Simulation summary

TaV<sub>2</sub>B<sub>4</sub> [Immm, #71] / DFT-r2SCAN / ρλ product along the least favorable axis: 12.0 ×10⁻¹⁶ Ω m²